According to r2SCAN meta-GGA, YRh6Ge4 in P-6m2 has an interband ε2 (0.5 eV) of 40, an interband ε2 (0.75 eV) of 41, an interband ε2 (1 eV) of 36, an interband ε2 (1.25 eV) of 31, an interband ε2 (1.5 eV) of 26 and an interband ε2 (2 eV) of 20.

According to r2SCAN meta-GGA, hexagonal RhPdSn in P6₃/mmc has an interband ε2 (3 eV) of 9.6 and an interband ε2 (5 eV) of 9.1.

According to r2SCAN meta-GGA, trigonal Ti₄Sn₂CN in P3̄m1 has an interband ε2 (0.5 eV) of 56, an interband ε2 (0.75 eV) of 40, an interband ε2 (1 eV) of 23, an interband ε2 (1.25 eV) of 19, an interband ε2 (1.5 eV) of 19 and an interband ε2 (2 eV) of 19.

According to r2SCAN meta-GGA, tetragonal IrPd₃Pt₁₂ in P4/mmm has an interband ε2 (3 eV) of 11 and an interband ε2 (5 eV) of 4.4.

At the r2SCAN meta-GGA level, Zr5Ru4Ir in P4/mmm shows an interband ε2 (0.5 eV) of 64, an interband ε2 (0.75 eV) of 44, an interband ε2 (1 eV) of 31, an interband ε2 (1.25 eV) of 26, an interband ε2 (1.5 eV) of 25 and an interband ε2 (2 eV) of 19.

At the r2SCAN meta-GGA level, tetragonal Y₂In₉Sn in P4/mmm shows an interband ε2 (0.5 eV) of 161, an interband ε2 (0.75 eV) of 84, an interband ε2 (1 eV) of 74, an interband ε2 (1.25 eV) of 64, an interband ε2 (1.5 eV) of 44 and an interband ε2 (2 eV) of 24.

According to r2SCAN meta-GGA, Ti2Ni9Ge in P4/mmm has an interband ε2 (0.5 eV) of 21, an interband ε2 (0.75 eV) of 43, an interband ε2 (1 eV) of 53, an interband ε2 (1.25 eV) of 55, an interband ε2 (1.5 eV) of 59 and an interband ε2 (2 eV) of 32.

According to r2SCAN meta-GGA, MgAg6Zn8 in R-3 has an interband ε2 (3 eV) of 8.1 and an interband ε2 (5 eV) of 2.7.

At the r2SCAN meta-GGA level, monoclinic Rh₇Ga₃ in C2/m shows an interband ε2 (3 eV) of 14 and an interband ε2 (5 eV) of 6.3.

According to r2SCAN meta-GGA, orthorhombic Sr₃In₁₁ in Immm has an interband ε2 (0.5 eV) of 96, an interband ε2 (0.75 eV) of 56, an interband ε2 (1 eV) of 39, an interband ε2 (1.25 eV) of 32, an interband ε2 (1.5 eV) of 30 and an interband ε2 (2 eV) of 27.

According to r2SCAN meta-GGA, monoclinic Ba₄Ag₂Au₅ in P2/m has an interband ε2 (0.5 eV) of 54, an interband ε2 (0.75 eV) of 28, an interband ε2 (1 eV) of 19, an interband ε2 (1.25 eV) of 17, an interband ε2 (1.5 eV) of 15 and an interband ε2 (2 eV) of 12.

According to r2SCAN meta-GGA, Mn3Cu4Ge2 in P-62m has an interband ε2 (3 eV) of 11 and an interband ε2 (5 eV) of 11.

At the r2SCAN meta-GGA level, orthorhombic YMnCo in Imma shows an interband ε2 (0.5 eV) of 45, an interband ε2 (0.75 eV) of 42, an interband ε2 (1 eV) of 47, an interband ε2 (1.25 eV) of 35, an interband ε2 (1.5 eV) of 27 and an interband ε2 (2 eV) of 21.

At the r2SCAN meta-GGA level, orthorhombic La₂Ni₅Zn₅ in Pmmm shows an interband ε2 (0.5 eV) of 79, an interband ε2 (0.75 eV) of 49, an interband ε2 (1 eV) of 33, an interband ε2 (1.25 eV) of 27, an interband ε2 (1.5 eV) of 21 and an interband ε2 (2 eV) of 13.

According to r2SCAN meta-GGA, orthorhombic ordered RhSb₀.₅As₀.₅ in Pmc2₁ has an interband ε2 (3 eV) of 14 and an interband ε2 (5 eV) of 14.

According to r2SCAN meta-GGA, orthorhombic Ta₂MoMn in Pmma has an interband ε2 (0.5 eV) of 37, an interband ε2 (0.75 eV) of 33, an interband ε2 (1 eV) of 39, an interband ε2 (1.25 eV) of 27, an interband ε2 (1.5 eV) of 26 and an interband ε2 (2 eV) of 29.

At the r2SCAN meta-GGA level, Ni3Rh2 in R-3m shows an interband ε2 (0.5 eV) of 117, an interband ε2 (0.75 eV) of 73, an interband ε2 (1 eV) of 54, an interband ε2 (1.25 eV) of 45, an interband ε2 (1.5 eV) of 37 and an interband ε2 (2 eV) of 27.

At the r2SCAN meta-GGA level, tetragonal Ca₄Ag₂O in I4/mmm shows an interband ε2 (3 eV) of 3.6 and an interband ε2 (5 eV) of 2.7.

According to r2SCAN+rVV10, rhombohedral Sn₂BiAs in R3̄m has an interband ε2 (0.5 eV) of 57, an interband ε2 (0.75 eV) of 42, an interband ε2 (1 eV) of 65, an interband ε2 (1.25 eV) of 72, an interband ε2 (1.5 eV) of 39 and an interband ε2 (2 eV) of 19.

According to r2SCAN meta-GGA, tetragonal Sc₂Mg₂Fe in I4/mmm has an interband ε2 (3 eV) of 11 and an interband ε2 (5 eV) of 4.4.

At the r2SCAN meta-GGA level, orthorhombic Y₂PtAgGa₄ in Amm2 shows an interband ε2 (0.5 eV) of 40, an interband ε2 (0.75 eV) of 29, an interband ε2 (1 eV) of 34, an interband ε2 (1.25 eV) of 33, an interband ε2 (1.5 eV) of 27 and an interband ε2 (2 eV) of 20.

According to r2SCAN meta-GGA, tetragonal Sc₃AgN in I4/mcm has an interband ε2 (0.5 eV) of 18, an interband ε2 (0.75 eV) of 11, an interband ε2 (1 eV) of 17, an interband ε2 (1.25 eV) of 14, an interband ε2 (1.5 eV) of 14 and an interband ε2 (2 eV) of 13.

According to r2SCAN+U, BiCu3O4 in Pm-3n has an interband ε2 (0.5 eV) of 16, an interband ε2 (0.75 eV) of 4.1, an interband ε2 (1 eV) of 2.0, an interband ε2 (1.25 eV) of 0.90, an interband ε2 (1.5 eV) of 0.37 and an interband ε2 (2 eV) of 0.28.

According to r2SCAN+rVV10, orthorhombic TmTe₃ in Cmcm has an interband ε2 (3 eV) of 7.2 and an interband ε2 (5 eV) of 12.

According to r2SCAN meta-GGA, tetragonal MgPd₇Si₂ in I4/mmm has an interband ε2 (3 eV) of 10 and an interband ε2 (5 eV) of 5.5.

At the r2SCAN meta-GGA level, orthorhombic Ag₂Au₅Sb in Cmmm shows an interband ε2 (0.5 eV) of 118, an interband ε2 (0.75 eV) of 83, an interband ε2 (1 eV) of 50, an interband ε2 (1.25 eV) of 32, an interband ε2 (1.5 eV) of 22 and an interband ε2 (2 eV) of 13.

According to r2SCAN meta-GGA, TaNb2C2 in Immm has an interband ε2 (3 eV) of 15 and an interband ε2 (5 eV) of 11.

According to r2SCAN meta-GGA, TaFeNi2 in P4/mmm has an interband ε2 (0.5 eV) of 44, an interband ε2 (0.75 eV) of 36, an interband ε2 (1 eV) of 32, an interband ε2 (1.25 eV) of 31, an interband ε2 (1.5 eV) of 37 and an interband ε2 (2 eV) of 33.

According to r2SCAN meta-GGA, hexagonal La₃RhSn₃Ge₂ in P6̄2m has an interband ε2 (3 eV) of 17 and an interband ε2 (5 eV) of 7.9.

According to r2SCAN meta-GGA, monoclinic ScMg₂Pd₂ in C2/m has an interband ε2 (3 eV) of 9.3 and an interband ε2 (5 eV) of 5.5.

At the r2SCAN meta-GGA level, orthorhombic ordered LaIn₂.₅Ga₀.₅ in Amm2 shows an interband ε2 (3 eV) of 13 and an interband ε2 (5 eV) of 7.0.

At the r2SCAN meta-GGA level, orthorhombic Nb₂BN in Cmcm shows an interband ε2 (3 eV) of 18 and an interband ε2 (5 eV) of 9.2.